Task: estimate the PBEsol result for copper.
Answer: density of states within about 0.2 eV of the Fermi level 0.298 states/eV per atom and mean Fermi velocity 10.87 10⁵ m/s

Q: What does HSE06 give for B8 manganese(II) oxide?
A: The calculated least direct gap is 3.64 eV and the density is 5.40 g/cm³.
When MnO (Fm-3m) is measured, the density is 5.45 g/cm³ (298 K).

Task: estimate the a learned potential, which relaxed it where DFT didn't result for As2LaSr2 (R-3m, no. 166).
Answer: volume, as a learned potential alone relaxes it 37.30 Å³ per atom, formation energy, as a learned potential alone relaxes it -1.269 eV per atom and energy above rivals, as a learned potential alone relaxes it 91 meV per atom

Task: estimate the PBEsol result for LiNaSe (F-43m, no. 216).
Answer: density 2.725 g/cm³, mean distance to the nearest neighbour 2.783 Å, mean distance from Li to its 4 nearest neighbours 2.783 Å and mean distance from Na to its 4 nearest neighbours 2.783 Å

Task: estimate the r2SCAN result for GdBO3 (P21/c).
Answer: formation energy -3.28 eV per atom

Task: estimate the PBE result for diyttrium carbide (R-3m, no. 166) ((0001) in-plane biaxial strain of +3%).
Answer: density of states within about 0.2 eV of the Fermi level 1.006 states/eV per atom, mean Fermi velocity 1.955 10⁵ m/s, energy relative to the unstrained cell 22.39 meV/atom and mean in-plane stress, positive in tension 4.959 GPa

Task: estimate the vdW-DF-cx result for NbO6Tc (R3, no. 146).
Answer: density 4.56 g/cm³

Q: What does r2SCAN give for BaN2OW (Pc, no. 7)?
A: The density is 8.40 g/cm³ and the cohesive energy is 6.04 eV/atom.

Q: What does r2SCAN give for BNi4Y (P6/mmm, no. 191)?
A: The width of the hyperbolic range of photon energy is 0.00 eV, the chroma C* is 4, the lightness L* is 83, the redness a* is 0.00, the yellowness b* is 4 and the least plasma energy over polarisations is 2.85 eV.

Task: estimate the r2SCAN result for Li6PbTl2 (Cmmm, no. 65) (NM calculation).
Answer: formation energy -0.27 eV per atom

Q: What does r2SCAN give for La5Cu4As4O4Cl2 (I4/mmm)?
A: The density is 6.49 g/cm³, the cohesive energy is 5.34 eV/atom and the states at Fermi level is 0.15 per eV per atom.

Task: estimate the r2SCAN result for Al2O6TiV (R-3, no. 148).
Answer: volume 9.4 Å³ per atom

Task: estimate the r2SCAN result for AuBrCs6O2 (P-6m2, no. 187).
Answer: formation energy -1.19 eV per atom

Task: estimate the r2SCAN+D4 result for scheelite-type H4INO4.
Answer: density 3.14 g/cm³ and energy above competing phases 302 meV/atom
As measured, H4INO4 (I41/a) has a density of 3.056 g/cm³ (tetragonal, 291 K).

Q: What does r2SCAN give for copper zinc silicon selenide (Pc, no. 7)?
A: The formation energy is -0.49 eV per atom.

Q: What does r2SCAN give for Fe2Ga2Mn3 (I4/mmm, no. 139)?
A: The calculated band gap is 0.00 eV.

Task: estimate the r2SCAN+rVV10 result for Bi2Ge5S8 (Cm).
Answer: magnetic moment 0.00 μB per atom

Task: estimate the r2SCAN result for GaIrMgTi (F-43m, no. 216).
Answer: density 9.30 g/cm³, energy above competing phases 15 meV/atom and cohesive energy 4.72 eV/atom

Task: estimate the r2SCAN result for Mg2S4Sn (I-42m, no. 121).
Answer: density 2.74 g/cm³
Experimentally, Mg2S4Sn (orthorhombic, Pnma) has a density of 3.237 g/cm³ (single crystal, calculated from X-ray cell).

Task: estimate the PBE result for sodium orthoantimonate (P2/c, no. 13) (NM calculation).
Answer: calculated band gap 2.16 eV

Task: estimate the r2SCAN result for CoFe3Mn2O8 (R-3m, no. 166).
Answer: calculated band gap 0.26 eV

Task: estimate the r2SCAN result for FeZr3 (C2/m, no. 12).
Answer: root-mean-square Fermi velocity 2.16 10⁵ m/s

Task: estimate the r2SCAN result for AuNd2Rh2Si3 (Amm2, no. 38).
Answer: volume 18.8 Å³ per atom

Task: estimate the HSE06 result for BiIrOS2 (C2/m).
Answer: calculated band gap 1.43 eV